Calculated properties

strontium tungsten sulfide SrW6S8 (R-3, No. 148); r2SCAN; volume 19.3 Å³/atom